Calculations on Zn₅Te₄Se (P3m1, no. 156) with r²SCAN+rVV10 yield an E_hull of 23 meV atom⁻¹, an E_coh per atom of 2.68 eV atom⁻¹, a volumetric mass density of 5.64 g/cc and a DFT+SOC formation energy of -0.562 eV atom⁻¹.
Calculations on Al₄PAs₃ (P-4m2, no. 115) (+1% biaxial strain in the (001) plane) with GGA-PBEsol yield a lowest zone-centre optic mode frequency (negative when imaginary) of 82.37 cm-1, an average κL at 300 K of 43.82 W/m-K, a κL perpendicular to c at 300 K of 47.57 W/m-K, a κL along the c axis at 300 K of 36.32 W/m-K and an average lattice thermal conductivity of the isotopically pure crystal at 300 K of 43.82 W/m-K.
Calculations on ZnHf₂Mg (P4mm, no. 99) with MACE-MPA-0 (machine-learned potential) yield an incompressibility of 78 GPa.
Calculations on TiHf₃N (Pm-3m, no. 221) with r²SCAN yield an orbital-resolved DOS at EF for Hf 5d (eV⁻¹ per Hf atom) of 0.37, an orbital-resolved DOS at EF for Ti 3d (eV⁻¹ per Ti atom) of 0.98 and an orbital-resolved DOS at EF for N 2p (eV⁻¹ per N atom) of 0.026.
With r²SCAN, we obtain for the (11-21) face of GaRhTh (P-62m, no. 189) (outermost layer 2 Rh, subsurface 2 Th and, on the other side, outermost layer Ga, subsurface Rh) a surface energy γ̄ (mean of top and bottom surfaces) of 1.32 J/m² and an isotropic part of the mean tensile surface stress of 1.8 N/m.
Calculations on Ga₂SrGeO₆ (C2/c, no. 15) with r²SCAN yield a gallium 4s occupation number per atom of 0.5, a DOS-weighted average of E − E_VBM over occupied Ga 4s states of -5.52 eV, a gallium 4p occupation number per atom of 0.8, a DOS-weighted average of E − E_VBM over occupied Ga 4p states of -3.12 eV, a germanium 4s occupation number per atom of 0.5 and a DOS-weighted average of E − E_VBM over occupied Ge 4s states of -7.39 eV.
Calculations on Pb3SI3Br (P21/m) with r²SCAN+rVV10 yield a formation energy from the elements of -0.8 eV atom⁻¹.
Calculations on Tl2FeBr2F2 (C2/m) with r²SCAN+U+rVV10 yield an E_hull of 45 meV atom⁻¹, a volumetric mass density of 6.74 g/cc and a DFT+SOC formation energy of -1.533 eV atom⁻¹.